Simulation summary

Bi<sub>4</sub>HfSi<sub>5</sub>O<sub>18</sub> (space group Pm, no. 6) / HSE / unit cell volume 403.8 Å³ / number of formula units Z 1